Calculated properties

[r2SCAN] trigonal GeS₄Sb₄ in P-3m1, no. 164, wavelength: 633, thickness: 10: flat-surface solar absorptance = 48 %, visible light transmittance of a film 10 nm thick = 15 %, width of the photon-energy range with indefinite permittivity = 0.00 eV, ΔR between polarizations at 633 nm = 6 points
[r2SCAN+rVV10] rhombohedral CuMg₂NiSbSn in R3m, no. 160: second-highest principal plasma energy divided by the highest = 1, flat-surface solar absorptance = 40 %, visible light transmittance of a film 10 nm thick = 62 %, −Re(ε)/Im(ε) at a wavelength of 633 nm = 0.23, R(633 nm) = 39 %, ΔR between polarizations at 633 nm = 9 points
[r2SCAN] rhombohedral calcium tin oxide(01-12) in R-3, no. 148, outermost layer O, subsurface O and Ca: shift of the outer O atoms toward the vacuum, relative to the slab midplane = -0.05 Å
[PET-MAD-S 1.6 (machine-learned potential)] rutile magnesium fluoride, +4.5% shear strain between [001] and [110]: average κ_L at 300 K = 21.15 W/m-K, κ_lat ⊥ c at 300 K = 17.58 W/m-K, κ_L,c(300 K) = 28.30 W/m-K, isotropic average of the lattice thermal conductivity tensor at 300 K in the absence of isotopic disorder = 21.48 W/m-K; vs lab value: unstrained MgF2 (P42/mnm): thermal conductivity 15 W/(m K) (293 K), thermal conductivity 21 W/(m K) (single crystal, in the basal plane), thermal conductivity 30 W/(m K) (single crystal, along c)
[r2SCAN+rVV10] rhombohedral P₂S₃Se₃Sn in R3, no. 146, at 300 K: 50% thermal conductivity accumulation frequency at 100 nm grain size = 41 cm⁻¹, 90% thermal conductivity accumulation frequency at 100 nm grain size = 75 cm⁻¹
[PBEsol] AgCuCdSnSe4 in I-4: R(589 nm) = 23.02 %, refractive index at 589 nm = 2.651, extinction coefficient at 589 nm = 0.667, refractive index at 193 nm = 1.784, extinction coefficient at 193 nm = 1.937
[r2SCAN+U] triclinic Na₂Co(SeO₄)₂·2H₂O in P-1, no. 2: distance to the convex hull = 0.0 meV/atom, D_calc = 3.46 g cm⁻³
[r2SCAN+rVV10] orthorhombic germanium monosulfide in Ama2, no. 40: bulk elastic modulus = 25 GPa; vs lab value: GeS (alpha-SnS type, Pnma): bulk modulus 40.7 GPa
[HSE06] cubic Ba₂GaNbO₆ in Fm-3m, no. 225, point defect V_O: trap level E_t − E_v (−2/−1) = 4.40 eV, trap depth E_c − E_t (−2/−1) = 0.41 eV
[r2SCAN] triclinic BCsO₈P₂Zn in P-1, no. 2: maximum polar LO phonon wavenumber = 1233 cm⁻¹
[r2SCAN] tetragonal Ga₁₀La₂Pd in I4/mmm, no. 139: modulus of rigidity (G) = 37.5 GPa, elastic modulus = 97.5 GPa, Poisson's ratio = 0.30, D_calc = 7.07 g cm⁻³, modulus of hydrostatic compression = 80.6 GPa, universal anisotropy index A^U = 0.27
[r2SCAN] triclinic C₂₆H₈F₂N₄S₄ in P-1, no. 2: non-SOC r2SCAN band gap = 0.45 eV
[DD-r2SCANH] orthorhombic sodium pentasulfide in Pnma, no. 62: minimum direct energy gap less the fundamental gap with the dielectric-dependent hybrid DD-r²SCANH = 0.00 eV
[r2SCAN] hexagonal terbium indate in P6₃cm, no. 185: C11 = 231 GPa, C12 = 120 GPa, C13 = 118 GPa, C33 = 273 GPa, C44 = 71.5 GPa
[r2SCAN] hexagonal GaGeN₂Ti₄ in P-6m2, no. 187 (remark: metallic, and in good metals electrons carry most of the heat): κ_e (Wiedemann–Franz, 300 K) = 29 W/m-K, K/G = 1.60, v_l = 7.43 km s⁻¹, shear-wave speed c_s = 4.34 km s⁻¹, average speed of sound = 4.81 km s⁻¹, Debye temp. = 612 K, minimum lattice contribution to the thermal conductivity = 1.6 W/m-K
[r2SCAN] tetragonal In₂MgSc₉ in P4/mmm, no. 123: C11 = 97.2 GPa, C12 = 42.9 GPa, C13 = 41.4 GPa, C33 = 100 GPa, C44 = 49.1 GPa, C66 = 51.3 GPa